DFT results

Compound & Symmetry & Theory & Result \\
\hline
barium calcium iodide BaCaI₃ & Cmc2₁ & r2SCAN+rVV10 & unit cell volume (40 atoms) 1626 Å³ \\
Ba2Te2Se3S & Amm2 & PET-MAD-S 1.6 (machine-learned potential) & unit cell volume 495.6 Å³; number of formula units Z 2 \\
aluminum indium gallium antimonide AlInGa₂Sb₄ & P-42m & r2SCAN & unit cell volume 244.4 Å³; number of atoms in the cell 8 \\
Br₂HK & R-3m & TPSSh & unit cell volume (hexagonal axes) 462.7 Å³; number of atoms in the cell 12; volume per atom 38.56 Å³ \\
SrCaAuZn intermetallic & Amm2 & PET-OMAD-S (machine-learned potential) & unit cell volume (Z = 2) 216.7 Å³; volume per atom 27.08 Å³ \\
Ga₈SSe₅Te₂ & P3m1 & PBE+D3(BJ) & unit cell volume (16 atoms) 409.0 Å³ \\
TiVRh₆ intermetallic & P4/mmm & r2SCAN & unit cell volume (8 atoms) 109.5 Å³ \\
CsLiPbO3 & P21/m & r2SCAN+rVV10 & unit cell volume (Z = 2) 200.4 Å³; volume per atom 16.70 Å³ \\
FMg₆NSi₂ & Fm-3m & HSE06 & unit cell volume (Z = 4) 619.2 Å³ \\
strontium iron tungsten selenide Sr₂FeWSe₆ & Fm-3m & PBEsol & unit cell volume 957.3 Å³; number of formula units Z 4 \\
Nb2Rh4ZnHg & Cmmm & PBEsol & unit cell volume 240.0 Å³; number of formula units Z 2 \\
Ge₃S₄Se₄Si & P1 & HSE06+D3 & unit cell volume (12 atoms) 328.0 Å³ \\